DFT results

Zn2ZrS4 [Pnnm] was studied in r2SCAN+rVV10, where its volume equals 20.6 Å³ per atom.
BaLaAgS3 [Cmcm] was studied in DFT-HSE06, where its calculated band gap equals 2.67 eV.
RuBe2Si [P4/mmm] was studied in DFT-PBEsol, where its product of bulk resistivity and electron mean free path equals 14.2 10⁻¹⁶ Ω m², its ρ × λ (best axis) equals 11.6 10⁻¹⁶ Ω m², its ρλ along the worst axis equals 16.0 10⁻¹⁶ Ω m² and its current spin polarisation (positive for majority spin) equals 0.00 %.
Within DFT-r2SCAN, LuVO3 [Pnma] (at 10 GPa) is found to have a magnetic moment of 0.40 μ_B/atom.
KIO4 [I41/a] was studied in DFT-r2SCAN, where its I NQCC (absolute value) equals 10.6 MHz, its highest zero-field quadrupole resonance frequency of the I nuclei equals 3.17 MHz, its principal EFG component Vzz at the O site equals 18.7 ×10²¹ V/m², its EFG asymmetry parameter η at the O site equals 0.04, its O NQCC (absolute value) equals 11.6 MHz and its highest zero-field quadrupole resonance frequency of the O nuclei equals 3.47 MHz.
K2BaHgCl6 [R3] was studied in r2SCAN+rVV10, where its E_f equals -2.01 eV per atom.
Within r2SCAN, quasi-harmonic to first order, Ca2Pt3O8 [R-3m] is found to have a mean linear thermal expansion coefficient at 300 K from r2SCAN of 4.9 ppm/°C, a r2SCAN average linear TEC in the range 300–1000 K of 6.2 ppm/°C, a mode-averaged Grüneisen parameter at 300 K calculated with the r²SCAN functional of 0.80 and an isochoric temperature derivative of pressure at 300 K from r2SCAN of 1.85 MPa/K.
Cu3AgCd2Si2S4Te4 [C2] was studied in DFT-PBEsol (remark: doubtful: the gap is so narrow that the bands may be inverted), where its hole effective mass (harmonic mean over directions) equals 0.435 mₑ.
Ti3Ta2Ge3 [P63/mcm] was studied in DFT-r2SCAN, where its ħω_p equals 2.49 eV, its RMS Fermi velocity equals 2.44 ×10⁵ m/s, its resistivity–mean free path product (ρλ) equals 22.3 ×10⁻¹⁶ Ω m², its ωp,min equals 1.82 eV, its maximum plasma frequency equals 3.47 eV and its ρλ along the most favorable axis equals 14.6 ×10⁻¹⁶ Ω m².
Within r2SCAN+SOC, mobile holes (h⁺) in K2S [Fm-3m] (remark: The holes are so heavy that they may hop rather than move in bands, which the calculation assumes) is found to have a largest ratio of power factor to scattering time at 300 K of 15 ×10¹⁰ W/(m K² s), a largest ratio of power factor to scattering time at 600 K of 19 ×10¹⁰ W/(m K² s) and a largest ratio of power factor to scattering time at 900 K of 19 ×10¹⁰ W/(m K² s).
Within revTPSS, Sr2CaLaIr [P4/mmm] is found to have an E_f of -0.10 eV per atom.
Within r2SCAN+U, CaW2O6 [C2/m] (at 600 K) is found to have a median free path ℓ of the phonons that carry heat of 10 nm, a median speed of heat-carrying phonons of 2.5 km/s and a median heat-carrier lifetime of 4.3 ps.
Sr2Hf7O16 [R-3] was studied in DFT-r2SCAN, where its principal EFG component Vzz at the Sr site equals -3.41 ×10²¹ V/m², its EFG asymmetry parameter η at the Sr site equals 0.00, its Sr NQCC (absolute value) equals 25.2 MHz and its highest zero-field quadrupole resonance frequency of the Sr nuclei equals 4.20 MHz.
Within r2SCAN with HSE06 band edges, Nb on W's site in La2W2O9 [P-1] (site 2i at 0.34 0.35 0.8) is found to have a ZPL of the conduction-band-to-defect transition (initial charge state 0) of 3.44 eV, a Franck–Condon relaxation energy on electron trapping by the 0 charge state of 1.21 eV, an average phonon energy for electron capture in charge state 0 of 50 meV, a lower bound on the HR factor for electron capture at charge 0 of 24.2, a configuration-coordinate crossing-point barrier for electron capture by the 0 charge state of 1.02 eV and a peak emission energy Eem for electron capture at charge 0 (if radiative) of 2.23 eV.
Sr2CaPbBr8 [P2/m] was studied in r2SCAN+rVV10, where its Ca NQCC (absolute value) equals 0.610 MHz, its highest zero-field quadrupole resonance frequency of the Ca nuclei equals 0.118 MHz, its principal EFG component Vzz at the Pb site equals 5.55 ×10²¹ V/m² and its EFG asymmetry parameter η at the Pb site equals 0.60.
AuCrS2 [R-3m] (at 300 K) was studied in DFT-r2SCAN, where its median free path ℓ of the phonons that carry heat equals 93 nm, its median speed of heat-carrying phonons equals 2.9 km/s and its median heat-carrier lifetime equals 32 ps.